Sr2GaP2O8F2 (#14), +0.75% biaxial strain in the (001) plane by DFT-r2SCAN -> lattice constant a 8.210 Å, lattice constant b 7.350 Å, lattice constant c 13.41 Å, density 4.053 g/cm³, mean distance to the nearest neighbour 1.732 Å, shortest distance from Ga to its first shell of neighbours 1.874 Å